r2SCAN meta-GGA gives trigonal Na<sub>2</sub>Ra<sub>2</sub>BaHgAs<sub>2</sub>S<sub>2</sub> (P-3m1) a total magnetic moment per formula unit of 0.00 μB.
r2SCAN meta-GGA gives orthorhombic MnGa<sub>4</sub>O<sub>7</sub> (Cmcm) (remark: another spin order may be lower) a total spin moment of 4.99 μB per formula unit.